DFT results

| compound | space group | theory | result |
|---|---|---|---|
| erbium tin oxide (ErSnO) | P4/nmm | DFT-PBEsol | unit cell volume (6 atoms) 119.0 Å³; volume per atom 19.84 Å³ |
| AsGaTe₂Zr₂ | P4̄m2 | DFT-r2SCAN | unit cell volume (6 atoms) 142.1 Å³ |
| Ge₉Si₆Sn | P3m1 | CHGNet 0.3.0 (machine-learned potential) | unit cell volume (16 atoms) 369.9 Å³ |
| B2 MgY | - | PET-MAD-S 1.6 (machine-learned potential) | unit cell volume 55.52 Å³; number of formula units Z 1 |